When tetragonal Au3Ni (P4/mmm, tetragonal) is calculated with GGA-PBEsol, the ρλ along the c-axis is 10.07 10⁻¹⁶ Ω m².